{"formula": "Mo2ZrSiC4", "sg": "P3m1, #156", "xc": "PET-OMAD-S (machine-learned potential)", "unit cell volume (8 atoms) [Å³]": 101.9}
{"formula": "V3HfO8", "sg": "Immm, #71", "xc": "SevenNet-l3i5 (machine-learned potential)", "volume of the conventional unit cell [Å³]": 262.6, "number of atoms in the cell": 24}
{"formula": "NaAuCl2", "sg": "P4/mmm", "xc": "PET-OMat-S (machine-learned potential)", "unit-cell volume (4 atoms) [Å³]": 89.33}
{"formula": "Ba2ScBiO2Te3", "sg": "Cm", "xc": "MACE-MPA-0 (machine-learned potential)", "unit cell volume (Z = 2) [Å³]": 526.6}
{"formula": "C20H14CdO10", "sg": "P-1, #2", "xc": "r2SCAN+rVV10", "unit cell volume (Z = 1) [Å³]": 427.5, "volume per atom [Å³]": 9.500}
{"formula": "Ba3Y8ZnO16", "sg": "P-4m2", "xc": "r²SCAN", "conventional cell volume (28 atoms) [Å³]": 470.1}
{"formula": "Ti2Cr2C3", "sg": "R-3m", "xc": "PET-OMat-S (machine-learned potential)", "unit cell volume (hexagonal axes) [Å³]": 218.9, "number of atoms in the cell": 21}
{"formula": "InSe", "sg": "I4/mcm", "xc": "r2SCAN+SOC", "unit cell volume [Å³]": 452.7, "number of atoms in the cell": 16}